| Compound | Symmetry | System | Functional | Result |
|---|---|---|---|---|
| hexagonal Os2B3 | P6_3/mmc | Mössbauer hyperfine parameters of 189Os | r2SCAN | δ(Os) relative to the ¹⁸⁹Ir source 0.34 mm/s |
| orthorhombic CrCo2Os | Cmcm | Mössbauer hyperfine parameters of 189Os | r2SCAN | δ(Os) relative to the ¹⁸⁹Ir source -1.30 mm/s |
| cubic TiRuOsSi | F-43m | Mössbauer hyperfine parameters of 189Os | r2SCAN | δ(Os) relative to the ¹⁸⁹Ir source 0.32 mm/s; nuclear quadrupole coupling constant of osmium 0.00 mm/s |